First-principles data

[DFT-r2SCAN] La3Ru7 (space group P21/m): net magnetic moment = 0.00 μB/formula unit
[r²SCAN+U] Ba2Cu3O5 (space group Cmmm): net magnetic moment = 0.00 μB/formula unit
[r²SCAN+rVV10] RbNaInAlF6 (space group F-43m): total spin moment = 0.00 μB per formula unit
[LDA+SOC] Li3NiO2 (space group P42/mnm) (remark: another spin order may be lower): magnetic moment per formula unit = 0.99 μB
[DFT-PBEsol] L21 MnPd2In: magnetic moment = 4.16 μB/formula unit
[DFT-r2SCAN] EuF3 (space group P63/m): magnetic moment = 6.0 μB per formula unit
[DFT-r2SCAN] ZrRuIr2 (space group P4/mmm): net moment = 0.00 μB/formula unit
[r²SCAN+rVV10] Cs2PdAs2 (space group Cmcm): magnetic moment = 0.00 μB per formula unit
[DFT-r2SCAN] Mg3(PO4)2 (space group R3): M_tot = 0.00 μB per formula unit
[r²SCAN+SOC] FeAg3 (space group Pm-3m) (remark: not the ground state; doubtful: the run may have ended in a false, metastable or unconverged electronic or spin state): total spin moment per formula unit = 3.17 μB
[r²SCAN+rVV10] KLiSc2Te4 (space group Cmcm): net magnetic moment = 0.00 μB/formula unit
[r²SCAN+rVV10] LiMgAs (space group R-3m): total magnetic moment = 0.00 μB/formula unit
[DFT-r2SCAN] double perovskite La2ZnIrO6: total spin moment per formula unit = 1.0 μB
[DFT-PBE] YMgNi4 (space group F-43m): net magnetic moment = 0.00 μB per formula unit
[HSEsol] CsAgCl3 (space group I4/mmm): magnetic moment = 0.00 μB per formula unit
[vdW-DF-cx] NbFe6Si6 (space group P6/mmm) (remark: another spin order may be lower): magnetic moment = 6.98 μB/formula unit